Computed values

r2SCAN+D3(BJ) predicts that HSbS2 in C2/m has a formation energy of -0.29 eV per atom.
r2SCAN+rVV10 with HSE06 band edges gives Li replacing Cd (Li_Cd) in MgCdSe2 (magnesium cadmium selenide) in P-4m2 (remark: further charges may be stable) an emission width at 300 K (electron capture at charge 0) of 0.45 eV.
DFT (r2SCAN) gives WMo intermetallic in Fd-3m a bulk modulus of 298 GPa.
DFT (r2SCAN) gives YZrZn2 intermetallic in P4/mmm (remark: metallic, and in good metals electrons carry most of the heat) an electronic thermal conductivity by Wiedemann Franz at 300 K of 13 W/(m K), a Debye temperature of 303 K and a minimum lattice thermal conductivity of 0.72 W/(m K).
DFT (PBEsol) gives Zn4Hf3SnO12 (zinc hafnium tin oxide) in P-1 an elastic Debye temperature of 478.9 K.
r2SCAN+U+rVV10 gives CoPuBr6 (cobalt plutonium bromide) in C2/m a nearest neighbours (Co–Br) of 2.60 Å and a nearest neighbours (Pu–Br) of 2.75 Å.
DFT (r2SCAN) predicts that TaCuAl intermetallic in Amm2 has a ratio of the second-greatest to the greatest of the three principal plasma energies of 0.66, a share of sunlight that a flat surface absorbs of 41 %, a transmittance of daylight through a film 10 nm thick of 23.8 %, a plasmonic quality −ε1/ε2 at 555 nm of 0.10, a reflectance at 555 nm of 54 % and a contrast of the reflectance between polarisations at 555 nm of 4 points.
DFT (r2SCAN) predicts that BaNi2Ge2 in C2/m has a colour CIELAB (L*) of 73, a colour CIELAB (a*) of 2, a colour CIELAB (b*) of 10 and a colour CIELAB (C*) of 10.